Calculated properties

[HSE06+SOC] Ge/Al0.5625Ga0.4375As0.75P0.25, (110) orientation, at the in-plane lattice constant of Ge: valence band offset of Ge with respect to Al0.5625Ga0.4375As0.75P0.25 = 1.046 eV, computed Eg(Ge) = 0.716 eV, computed Eg(Al0.5625Ga0.4375As0.75P0.25) = 1.965 eV
[a dielectric-dependent hybrid+SOC] β-Ga2O3/β-In0.5Ga1.5O3, (001) orientation, at the in-plane lattice constant of β-AlIn0.5Ga0.5O3 (remark: this method failed a lab check: barrier for holes): valence band offset of β-Ga2O3 with respect to β-In0.5Ga1.5O3 = -0.0451 eV